Computed values

Task: estimate the r2SCAN+rVV10 result for monoclinic NbMoTe3I (space group C2/m).
Answer: shear modulus 18 GPa and Young's modulus 47 GPa

Q: What does HSE06+D3 give for tetragonal Be4PoTe3 (space group I-42m)?
A: The magnetic moment is 0.0 μB per atom.

Q: What does r2SCAN meta-GGA give for In2Sn (space group Fm-3m)?
A: The wavelength (dip in reflectance) is 570 nm and the reflectance (dip in reflectance) is 60 %.

Task: estimate the r2SCAN meta-GGA result for IrZn2Si (space group P63/mmc).
Answer: colour CIELAB (L*) 71, colour CIELAB (a*) 0.00, colour CIELAB (b*) 1 and colour CIELAB (C*) 1